Within r2SCAN, Ni2WV (Cmmm) is found to have a density of 11.80 g/cm³, an energy above competing phases of 138 meV/atom, a cohesive energy of 5.53 eV/atom and a states at Fermi level of 0.70 per eV per atom. Within r2SCAN, Nd2Ir2O7 (neodymium iridate) (Fd-3m) (non-spin-polarized) is found to have a density of 9.31 g/cm³ and a states at Fermi level of 0.532 per eV per atom. Within r2SCAN, In3GaAs2Bi2 (Pmm2) is found to have a density of 6.435 g/cm³, a mean distance to the nearest neighbour of 2.664 Å, a lattice constant a of 4.444 Å, a lattice constant b of 8.962 Å, a lattice constant c of 6.362 Å and a mean distance from the Bi site to its 4 nearest neighbours of 2.830 Å. glassy Te84Ge16 was studied in r2SCAN+rVV10 (remark: a learned potential made the glass), where its density equals 5.526 g/cm³, its Young's modulus equals 19.058 GPa, its mean coordination equals 2.470, its mean bond length equals 2.741 Å and its formation energy equals 0.091 eV/atom. Within r2SCAN+rVV10, GeH4 (P212121) is found to have a density of 1.98 g/cm³. SnPdRh (Pnma) was studied in r2SCAN, where its density equals 11.17 g/cm³, its energy above competing phases equals -6 meV/atom, its cohesive energy equals 4.70 eV/atom and its states at Fermi level equals 0.58 per eV per atom. AlCoB4 (Cmmm) was studied in r2SCAN, where its density equals 4.39 g/cm³, its energy above competing phases equals 217 meV/atom, its cohesive energy equals 5.48 eV/atom and its states at Fermi level equals 0.26 per eV per atom. Within r2SCAN+U, CsCo2F6 (I41/amd) is found to have a density of 4.39 g/cm³. Within r2SCAN, Zn7Mg40GeN32 (Imm2) is found to have a density of 3.31 g/cm³, an energy above competing phases of 141 meV/atom and a cohesive energy of 3.62 eV/atom. HfY4N5 (Immm) was studied in r2SCAN, where its density equals 7.22 g/cm³, its energy above competing phases equals 21 meV/atom, its cohesive energy equals 6.64 eV/atom and its states at Fermi level equals 0.14 per eV per atom. CdMg2Se3 (Cmc21) was studied in r2SCAN, where its density equals 4.06 g/cm³, its energy above competing phases equals 1 meV/atom and its cohesive energy equals 3.25 eV/atom. Within r2SCAN+rVV10, SnRbS3 (P-1) is found to have a density of 3.56 g/cm³, an energy above competing phases of 9 meV/atom and a cohesive energy of 3.54 eV/atom.